derived from AMSET without the carriers' screening of phonons (r2SCAN's bands fitted to HSE06's, with spin-orbit coupling), and from the phonons' Boltzmann equation (r2SCAN) gives Cu3Au3Ta2Se8 [R3m] (temperature: 600, bands: hse06, carriers: holes, doping: 19) a peak p-type ZT at 600 K with the lattice thermal conductivity scaled from 300 K of 2.87.